First-principles data

LaFeN3 (P-1), neutral N vacancy, site 2i at 0.3 0.73 0.09, N-rich by r2SCAN -> formation energy 0.26 eV
Sc$_3$TlB (Pm-3m, cubic), neutral Tl$_\text{Sc}$, relative to the pure elements, supercell of 35 atoms by r2SCAN -> formation energy 1.17 eV
Mg$_2$Pd$_5$Au$_5$ (C2/m, monoclinic), neutral V$_\text{Au}$ (next to 3 Au, 2 Mg and 7 Pd), relative to the pure elements, supercell of 36 atoms by PET-OMat-S (machine-learned potential) -> formation energy 1.31 eV
Rb$_2$TeO$_4$ (rubidium tellurate) (I4/mmm, tetragonal), neutral F$_\text{i}$, relative to the pure elements, supercell of 35 atoms by SevenNet-l3i5 (machine-learned potential) -> formation energy -0.80 eV
TiTaCu (P4/nmm, tetragonal), neutral V$_\text{Ti}$, relative to the pure elements, supercell of 24 atoms by PBEsol -> formation energy 3.08 eV
Fe2UB6 (Immm, no. 71), neutral Va_B defect, site 4h at 0 0.14 0.5, B-rich by r2SCAN -> formation energy 1.55 eV
Ti$_3$Al$_7$ (P-1, triclinic), neutral V$_\text{Al}$ (site 1 of 4), in the aluminum-rich limit, using a cell of 30 atoms by LDA (remark: doubtful: it includes the strain energy of another functional's geometry) -> formation energy 1.98 eV
HfN (hafnium nitride) (P6$_3$/mmc, hexagonal), neutral V$_\text{N}$, in the nitrogen-rich limit, using a cell of 36 atoms by PBEsol -> formation energy 3.83 eV
Pb4S3Se (Fmm2), neutral S-on-Pb antisite (next to 5 S and 1 Se), 32-atom cell, from the pure elements by r2SCAN+rVV10 (remark: doubtful: it includes the strain energy of another functional's geometry) -> formation energy 3.13 eV
Ru$_2$Rh$_3$CoAl$_6$ (I4/mmm, tetragonal), neutral Ru$_\text{Al}$ (next to 4 Rh and 4 Ru), relative to the pure elements, supercell of 24 atoms by r2SCAN (remark: doubtful) -> formation energy 2.95 eV
TaSi$_7$C$_8$ (Cm, monoclinic), neutral Si$_\text{C}$ (site 2 of 8), relative to the pure elements, supercell of 32 atoms by PET-OMAD-S (machine-learned potential) -> formation energy 4.43 eV
ScPd2Ag (P4/mmm), neutral Pd vacancy, Pd-rich by r2SCAN -> formation energy 2.11 eV
Mn$_{23}$C$_6$ (Fm-3m, cubic), neutral V$_\text{Mn}$, 4a position, fractional coordinates 0, 0, 0, manganese-rich environment by r2SCAN -> formation energy 0.13 eV
Sc$_2$SiS (Cmcm, orthorhombic), neutral V$_\text{Sc}$, Sc-rich growth conditions, 4c site at fractional coordinates (0, 0.32, 0.25) by r2SCAN -> formation energy 1.85 eV
Pt6PdNi8 (C2/m), neutral Pt vacancy (site 2 of 2), 30-atom cell, from the pure elements by PBEsol -> formation energy 1.65 eV
Ba2MgP2 (Ibam), neutral Mg vacancy, 30-atom cell, from the pure elements by PET-MAD-S 1.6 (machine-learned potential) -> formation energy 2.48 eV
Pb$_5$SnS$_2$Te$_4$ (Pm, monoclinic), neutral S$_\text{Te}$ (site 1 of 4), relative to the pure elements, supercell of 24 atoms by SevenNet-0 (machine-learned potential) -> formation energy -0.12 eV
Ga$_6$AlAs$_4$Sb$_3$ (Cm, monoclinic), neutral V$_\text{As}$ (site 1 of 4), relative to the pure elements, supercell of 42 atoms by PBEsol -> formation energy 2.42 eV
chalcopyrite cadmium tin phosphide, neutral V$_\text{Sn}$, μ_Sn at the Sn-rich limit by r2SCAN+rVV10 (remark: ends as P on Sn's site beside a vacancy of P) -> formation energy 1.98 eV
GaAl$_2$N$_3$ (I-4m2, tetragonal), neutral Ga$_\text{N}$ (next to 2 Al and 2 Ga), relative to the pure elements, supercell of 54 atoms by LDA (remark: doubtful: it includes the strain energy of another functional's geometry) -> formation energy 9.00 eV
CuPtF$_6$ (P-1, triclinic), neutral V$_\text{F}$, F-rich chemical potentials, position 2i, (x, y, z) = (0.42, 0.7, 0.87) by r2SCAN -> formation energy 3.04 eV
TaNb$_7$P$_8$ (Amm2, orthorhombic), neutral Ta$_\text{Nb}$ (site 2 of 5), relative to the pure elements, supercell of 32 atoms by SevenNet-l3i5+D3(BJ) (machine-learned potential) -> formation energy 0.10 eV
Ga$_2$AlSb$_3$ (I-4m2, tetragonal), neutral V$_\text{Al}$, μ_Al at the Al-rich limit by r2SCAN+rVV10 -> formation energy 2.53 eV
Mg$_2$HfSnO$_6$ (R3, rhombohedral), neutral V$_\text{Mg}$ (site 2 of 2), relative to the pure elements, supercell of 40 atoms by PET-OMat-S (machine-learned potential) -> formation energy 8.17 eV